First-principles data

When Ti3Mn4GaH in P4/mmm (double counting: fixed, bands: r2scan, kelvin: 600) is calculated with r²SCAN+DMFT at 600 K with a fixed double counting, the DMFT magnetic-ion character of the band-edge states (lesser of the two edge values, 0 if there is no gap or a broad band defines it) is 0.00 %.
We ran PBEsol+DMFT at 600 K with a fixed double counting on ScZrMn3Co in Cm (double counting: fixed, bands: pbesol, kelvin: 600) and found that its DMFT magnetic-ion character of the band-edge states (lesser of the two edge values, 0 if there is no gap or a broad band defines it) is 0.00 %.
We ran r²SCAN+DMFT at 600 K with a fixed double counting on manganese disulfide in Fd-3m (double counting: fixed, bands: r2scan, kelvin: 600) and found that its DMFT magnetic-ion character of the band-edge states (lesser of the two edge values, 0 if there is no gap or a broad band defines it) is 0.00 %.
When InNb2O6 in C2/m is calculated with r²SCAN+DMFT at 600 K, the DMFT magnetic-ion character of the band-edge states (lesser of the two edge values, 0 if there is no gap or a broad band defines it) is 0.00 %.